Crystal	Symmetry	Functional	Volume of the unit cell [Å³]	Number of formula units Z
MgSc<sub>2</sub>Ir	P4/mmm	WC	79.98	1